ZnGa2GeAs4 (I-42m) was studied in G0W0 from r2SCAN (with r2SCAN's spin-orbit coupling added), where its theoretical minimum direct band gap (G0W0+SOC) equals 1.23 eV and its theoretical minimum direct gap minus fundamental gap from G0W0 with spin-orbit coupling equals 0.00 eV.